Simulation summary

Formula & Symmetry & Theory & Net magnetic moment [μB/formula unit] \\
\hline
CsCd2Sb2 & I4/mmm & r2SCAN+rVV10 & 0.00 \\